Calculated properties

At the HSE06 level, Sr2CaGa2P4 [P1] shows a cell volume V of 433.2 Å³ and a number of atoms in the cell of 18.
At the HSE06 level, Ga<sub>2</sub>MnS<sub>4</sub> [I-4] shows a cell volume V of 312.2 Å³ and a number of atoms in the cell of 14.
According to PBEsol, FeGe<sub>2</sub>SeTe<sub>2</sub> [P3m1] (remark: not the ground state) has a cell volume V (Z = 1) of 132.3 Å³ and a volume per atom of 22.04 Å³.
At the HSE06+D3 level, Mo<sub>13</sub>PdS<sub>26</sub> [R3] shows a cell volume V (hexagonal axes, 120 atoms) of 2030 Å³.
At the rVV10 level, Sn<sub>3</sub>TeS<sub>2</sub>Se<sub>3</sub> [P3m1] shows a cell volume V of 241.2 Å³ and a number of formula units Z of 1.
According to r2SCAN+rVV10, Ge<sub>2</sub>Se [P2<sub>1</sub>/m] has a cell volume V of 147.7 Å³ and a number of formula units Z of 2.
According to PET-OMat-S (machine-learned potential), Ni<sub>3</sub>Co<sub>3</sub>Cr<sub>2</sub> [Fmmm] has a cell volume V of 348.8 Å³ and a number of atoms in the cell of 32.
At the PBEsol level, Sc2InGaN4 [P4mm] shows a cell volume V of 89.57 Å³, a number of formula units Z of 1 and a volume per atom of 11.20 Å³.
According to PET-OMat-S (machine-learned potential), CaBa<sub>5</sub> [P4/mmm] has a cell volume V (Z = 1) of 360.9 Å³.
At the PBEsol level, RbGeSbI<sub>6</sub> [P312] shows a cell volume V (9 atoms) of 408.0 Å³.
According to HSE06, ordered Cd<sub>0.5</sub>Zn<sub>0.5</sub>Se<sub>0.5</sub>Te<sub>0.5</sub> [R3m] has a cell volume V (hexagonal axes) of 348.3 Å³, a number of atoms in the cell of 12 and a volume per atom of 29.03 Å³.
At the PBEsol level, NbTaTiC<sub>3</sub> [I4mm] shows a cell volume V of 128.0 Å³ and a number of atoms in the cell of 12.
At the PBEsol level, ordered PbS<sub>0.5</sub>Se<sub>0.5</sub> [C2/m] shows a cell volume V (16 atoms) of 432.5 Å³.
At the PBE level, TaMoN<sub>2</sub> [Pnnm] shows a cell volume V (Z = 2) of 83.77 Å³.
According to PET-MAD-S 1.6+D3(BJ) (machine-learned potential), Sc<sub>3</sub>Se<sub>2</sub>SF<sub>3</sub> [R32] has a cell volume V (hexagonal axes) of 408.3 Å³ and a number of formula units Z of 3.
According to PET-OMat-S+D3(BJ) (machine-learned potential), Hf<sub>2</sub>Cl<sub>4</sub>I<sub>3</sub>Br [P1] has a cell volume V of 335.1 Å³ and a number of formula units Z of 1.
According to r2SCAN, Ga<sub>3</sub>Ca<sub>4</sub>Si<sub>5</sub> [P-6m2] has a cell volume V (Z = 1) of 252.7 Å³.
At the PBE+D3(BJ) level, TiSnS4 [P-3m1] shows a cell volume V of 122.9 Å³ and a number of atoms in the cell of 6.
At the r2SCAN level, Al<sub>3</sub>RhTi<sub>12</sub> [P4/mmm] shows a cell volume V (16 atoms) of 262.1 Å³ and a volume per atom of 16.38 Å³.
According to HSEsol, Heusler FeCo2Ge [Fm-3m] has a cell volume V of 181.2 Å³ and a number of atoms in the cell of 16.
At the PBEsol level, rock-salt KCl [Fm-3m] shows a cell volume V of 241.1 Å³ and a number of formula units Z of 4.
At the optB88-vdW level, NbS [Pm-3m] shows a cell volume V of 112.9 Å³ and a number of formula units Z of 3.
According to r2SCAN, GaAuMg<sub>2</sub>Sr [I4mm] has a cell volume V of 238.8 Å³ and a number of formula units Z of 2.
According to r2SCAN, K2VO2(PO4) [Cc] has a cell volume V of 663.2 Å³ and a number of atoms in the cell of 40.
According to HSE06, TiPH [F-43m] has a cell volume V (12 atoms) of 169.2 Å³.
At the MACE-MPA-0 (machine-learned potential) level, spinel CdCr2Se4 [Fd-3m] shows a cell volume V (56 atoms) of 1297 Å³ and a volume per atom of 23.16 Å³.
According to PBEsol, RhNb [P2<sub>1</sub>/m] has a cell volume V (4 atoms) of 61.89 Å³.
At the PBEsol level, Pd<sub>2</sub>Sc [P6<sub>2</sub>22] shows a cell volume V (9 atoms) of 145.3 Å³.
At the r2SCAN level, AgTiNbO5 [P21/c] shows a cell volume V (32 atoms) of 439.0 Å³.
According to SevenNet-0 (machine-learned potential), InZn<sub>2</sub>AuLa [F222] has a cell volume V of 432.8 Å³ and a number of formula units Z of 4.
According to PBEsol, ZrCdAg<sub>2</sub>SSe<sub>3</sub> [Amm2] has a cell volume V (Z = 4) of 839.1 Å³.
According to PET-OMAD-S (machine-learned potential), open-framework Si (Si24) [Cmcm] has a cell volume V of 517.3 Å³ and a number of atoms in the cell of 24.